Computed values

Q: What does DFT (PBE) give for hexagonal CdMgSe2 (P63mc)?
A: The unit cell volume is 226.8 Å³, the number of formula units Z is 2 and the volume per atom is 28.35 Å³.

Q: What does r²SCAN+D3(BJ)-ATM+SOC give for orthorhombic Ir2Nb3Ti3 (Pmm2)?
A: The unit cell volume (8 atoms) is 129.3 Å³ and the volume per atom is 16.16 Å³.

Q: What does MACE-MPA-0 (machine-learned potential) give for Rb2TlPO4 (Imm2)?
A: The unit-cell volume is 320.1 Å³ and the number of formula units Z is 2.

Task: estimate the PET-OMat-S (machine-learned potential) result for rhombohedral Pb2Ge3 (R3m).
Answer: volume of the unit cell (hexagonal axes) 943.4 Å³ and number of atoms in the cell 30